With r2SCAN, we obtain for Ba7Ga(BO3)6 in R-3 a S_vib(50 K) of 83 J/(mol K), a S_vib(100 K) of 240 J/(mol K), a S_vib(200 K) of 512 J/(mol K), a S_vib(298 K) of 720 J/(mol K), a S_vib(600 K) of 1168 J/(mol K) and a S_vib(1000 K) of 1542 J/(mol K).

Calculations on amorphous Zr86Ba14 oxide with r²SCAN+rVV10 (remark: a learned potential made the glass) yield a S_vib(300 K) of 2.44 k_B per atom and a zero-point vibrational energy (ZPVE) of 65.0 meV per atom.

Calculations on amorphous Zr57Mg43 oxide with r²SCAN+rVV10 (remark: a learned potential made the glass) yield a S_vib(300 K) of 2.16 k_B per atom and a zero-point vibrational energy (ZPVE) of 69.5 meV per atom.

With r²SCAN, harmonic, at constant volume, we obtain for MnCo2Al4 in R-3m a harmonic phonon specific heat Cph at 298 K using the r2SCAN functional of 151.9 J/(mol K).

Calculations on MnU2N3 in Immm with r2SCAN yield an E_hull of 2 meV per atom, a cohesive energy per atom of 6.14 eV/atom, an electronic DOS g(EF) of 0.53 per eV per atom, a Sommerfeld parameter γ from the bare DOS at EF of 7.50 mJ/(mol K²), a theoretical density of 12.26 g/cm^3 and a ΔHf (incl. SOC) of -1.411 eV/atom. Measurements on it find a density of 12.587 g/cm³ (from lattice constants).

With PBEsol+DMFT, we obtain for NbIr3 in P63/mmc a linear specific heat coefficient γ of 3.356 mJ/(mol K²).

Calculations on TlInCuCl2Br2 in I4mm with PBEsol+DMFT yield a linear specific heat coefficient γ of 8.883 mJ/(mol K²).

Calculations on TaMoB2 in Amm2 with r2SCAN yield an E_hull of 0.0 meV per atom, a cohesive energy per atom of 7.20 eV/atom, an electronic DOS g(EF) of 0.37 per eV per atom, a Sommerfeld parameter γ from the bare DOS at EF of 3.48 mJ/(mol K²), a theoretical density of 11.53 g/cm^3 and a ΔHf (incl. SOC) of -0.710 eV/atom.

Calculations on URuGa in P-62m with r2SCAN yield a heat capacity at constant volume (50 K) of 33.6 J/(mol K), a heat capacity at constant volume (100 K) of 57.3 J/(mol K), a heat capacity at constant volume (200 K) of 69.6 J/(mol K), a heat capacity at constant volume (298 K) of 72.3 J/(mol K), a heat capacity at constant volume (600 K) of 74.1 J/(mol K) and a heat capacity at constant volume (1000 K) of 74.7 J/(mol K).

With r2SCAN, we obtain for Au4Sn3 in I-43d an E_hull of 83 meV per atom, a cohesive energy per atom of 3.38 eV/atom, an electronic DOS g(EF) of 0.37 per eV per atom, a Sommerfeld parameter γ from the bare DOS at EF of 6.02 mJ/(mol K²), a theoretical density of 12.66 g/cm^3 and a ΔHf (incl. SOC) of -0.015 eV/atom.

Calculations on La2Mg3Zn2 in C2/m with r2SCAN yield an E_hull of 53 meV per atom, a cohesive energy per atom of 2.49 eV/atom, an electronic DOS g(EF) of 0.57 per eV per atom, a Sommerfeld parameter γ from the bare DOS at EF of 9.31 mJ/(mol K²) and a theoretical density of 4.50 g/cm^3.

Calculations on Hf2TaNbGe2 in Immm with PBEsol+DMFT yield a linear specific heat coefficient γ of 6.414 mJ/(mol K²).